At the r²SCAN level, the Y 3d core level of Y3SbO7 [Cmcm] (reference: yttrium, in space group 194) shows a binding energy from the valence band top of 155.26 eV, a binding energy shift of -0.54 eV, an initial state part of the shift of -2.97 eV and a screening part of the shift of 2.43 eV.
At the HSE level, BaIn2Te4 [I422] shows an electronic permittivity of 7.45, a refractive index of 2.73, a birefringence of 0.433, a reflectance below the gap of 0.215 and an electronic polarisability of 42.6 Å³ per formula unit.
According to r2SCAN+U+rVV10, GeW2O7 [C2/c] has a calculated least direct gap of 0.88 eV.
According to r²SCAN, dilute-limit Mn incorporation in Pb3Yb5 [P63/mcm] (remark: it replaces Yb) has a heat of solution at saturation of 1.03 eV, a change of volume of -13.4 Å³ per solute atom and a solute moment of -4.5 μB.
At the r²SCAN level, AlGa2N3 [Imm2] shows a largest shear thickness coupling k2 of 1.2 %, a largest clamped film e31f of 0.44 C/m² and a largest harvesting figure of 2.3 GPa.
According to r²SCAN, the HfZnSr2O5 (100) surface [Ima2] has a surface ionization energy of 5.33 eV.
At the r2SCAN+rVV10 level, amorphous As42Se58 (remark: a learned potential made the glass) shows a density of 4.45 g/cm³.
At the r²SCAN level, Ca3Ir2Sn4 [C2/m] shows a colour CIELAB (L*) of 73, a colour CIELAB (a*) of 2, a colour CIELAB (b*) of -1 and a colour CIELAB (C*) of 2.
According to r2SCAN + SOC, electron carriers in Y13La3O24 [C2] has a Seebeck coefficient at 900 K (doping 1e+18 per cm³) of -577 μV/K, a Seebeck coefficient at 900 K (doping 1e+19 per cm³) of -379 μV/K, a Seebeck coefficient at 900 K (doping 1e+20 per cm³) of -189 μV/K and a Seebeck coefficient at 900 K (doping 1e+21 per cm³) of -23 μV/K.
According to r²SCAN, Cu2Pt4Pd3 [C2/m] has a mean Bader charge (Pd) of 0.04 e, a mean Bader charge (Pt) of -0.24 e and a mean Bader charge (Cu) of 0.41 e.
At the r²SCAN level, the LiPH2Se2 (111) surface [C2/m] shows a surface energy of 0.11 J/m2.
At the r2SCAN + SOC level, SnCdAg2Se3S [Cm] (remark: The undoped crystal's own electrons and holes change the coefficient by 10 μV/K or more up to 10¹⁹ per cm³ at 600 K and up to 10²⁰ at 900 K, and the second set's often at heavier doping and lower temperature too. Those values, of which some even have their sign reversed, hang on the gap, and on giving electrons and holes the same relaxation time. r2SCAN usually makes a gap too narrow. HSE06 gives these bands a gap of 0.81 eV) shows a undoped Seebeck coefficient (300 K) of -321 μV/K, a undoped Seebeck coefficient (600 K) of -165 μV/K and a undoped Seebeck coefficient (900 K) of -113 μV/K.
At the GGA-PBEsol level, ScAu2BO4 [I-4] (remark: without LO-TO splitting) shows a top optical phonon of 875 cm-1.
According to r2SCAN with HSE06 band edges, a S dopant on a N site (SN) in ZrMg4N4 [P-1] (site 2i at 0.35 0.34 0.49, in the growth that favours it most) has a formation energy with Fermi level in mid gap of 0.04 eV.
At the r²SCAN level, Bi3Sc2Al3O12 [Ia-3d] shows a bulk modulus of 156 GPa.
According to r²SCAN, ZrZn3 [Pmmn] has a states at the Fermi level of 0.53 per eV per atom.